1. HoS (Fm-3m): r2SCAN with the coupling to phonons r2SCAN Sommerfeld coefficient 3.40 mJ/(mol K²)
2. CaNiBN (P4/nmm): r2SCAN with the coupling to phonons r2SCAN Sommerfeld coefficient 1.53 mJ/(mol K²)
3. Sc5TiN6 (C2/m): r2SCAN with the coupling to phonons r2SCAN Sommerfeld coefficient 5.06 mJ/(mol K²)
4. La2ZnBi4 (P-4m2): r2SCAN with the coupling to phonons r2SCAN Sommerfeld coefficient 6.48 mJ/(mol K²)